Calculated properties

At the HSE06 hybrid DFT level, a C–F defect pair (C(O)–F(O)) in α-quartz SiO2 (remark: C_O–F_O(+1) has rearranged away from the named sites) shows a net spin magnetic moment m_s at defect charge +1 of 0 μ_B.

According to HSE06 hybrid DFT, N on O's site next to Y on Ge's site in alpha-quartz GeO2 (space group P3121) (remark: N_O–Y_Ge(+3) can rearrange into a lower defect; N_O–Y_Ge(+3) may not be converged; N_O–Y_Ge can rearrange into a lower defect; a lower state of N_O–Y_Ge(+3) may be missing; another spin is within 0.1 eV) has a net spin magnetic moment m_s at defect charge +3 of 1 μ_B.

According to HSE06 hybrid DFT, a B–B defect pair (B(Mg)–B(Mg)) in MgO has a net spin magnetic moment m_s at defect charge +2 of 0 μ_B, a net spin magnetic moment m_s at defect charge 0 of 0 μ_B and a net spin magnetic moment m_s at defect charge -1 of 1 μ_B.

According to HSE06 hybrid DFT, N on O's site next to interstitial F in monoclinic HfO2 (space group P21/c) (remark: N_O–F_i can rearrange into a lower defect) has a net spin magnetic moment m_s at defect charge -2 of 0 μ_B.

According to HSE06 hybrid DFT, a Se–Se defect pair (Se(P)–Se(P)) in InP has a net spin magnetic moment m_s at defect charge +2 of 0 μ_B.

At the HSE06 hybrid DFT level, a Fe–N defect pair (Fe(Ga)–N(i)) in GaN shows a net spin magnetic moment m_s at defect charge +2 of 4 μ_B, a net spin magnetic moment m_s at defect charge +1 of 3 μ_B, a net spin magnetic moment m_s at defect charge 0 of 4 μ_B and a net spin magnetic moment m_s at defect charge -1 of 3 μ_B.